Pd7Pb (No. 139) / r²SCAN / volume of the conventional unit cell (16 atoms): 253.5 Å³ / volume per atom: 15.85 Å³
GaAl2N3 (P3m1) / PET-MAD-S 1.6 (machine-learned potential) / cell volume (Z = 1): 64.53 Å³
Na2SnH6 (No. 225) / r²SCAN / unit cell volume: 439.3 Å³ / number of formula units Z: 4
BiGaSeO6 (No. 149) / HSE06 / conventional cell volume (9 atoms): 107.8 Å³
La2PdAu3Ga4 (P-4m2) / r²SCAN / unit cell volume (10 atoms): 205.2 Å³
SnP (No. 12) / optB88-vdW / conventional cell volume: 636.1 Å³ / number of formula units Z: 12
Pb5O4S (No. 11) / r2SCAN+rVV10 / unit cell volume: 421.4 Å³ / number of formula units Z: 2 / volume per atom: 21.07 Å³
ScGaN2 (No. 5) / PET-OMAD-S (machine-learned potential) / unit cell volume: 248.3 Å³ / number of formula units Z: 6
LuCdSn2 (P4/nmm) / r²SCAN / cell volume (8 atoms): 191.6 Å³
Gd3InO6 (No. 148) / r²SCAN / cell volume V (hexagonal axes, 60 atoms): 903.6 Å³ / volume per atom: 15.06 Å³
Mo2Mn2VCo (No. 12) / PET-OMat-S (machine-learned potential) / unit cell volume (12 atoms): 152.3 Å³
LaYV2O8 (No. 82) / r2SCAN0 / conventional cell volume (24 atoms): 298.4 Å³ / volume per atom: 12.43 Å³
YZrCu2Sn2 (No. 187) / optB88-vdW / unit-cell volume (Z = 1): 123.0 Å³
TiRuPt2Si5 (No. 156) / PBEsol / conventional cell volume (9 atoms): 142.5 Å³ / volume per atom: 15.84 Å³
M-type hexaferrite CaFe12O19 / r2SCAN+U / cell volume V: 689.9 Å³ / number of atoms in the cell: 64 / volume per atom: 10.78 Å³
Sr3Ca2Ge2N6 (No. 12) / r²SCAN / unit cell volume (52 atoms): 852.8 Å³